Calculated properties

InZr3N [Cmcm] by LDA -> total magnetic moment 0.00 μB/formula unit
Li2C6(CO3) [P-3c1] by r²SCAN+rVV10 -> total magnetic moment 0.00 μB/formula unit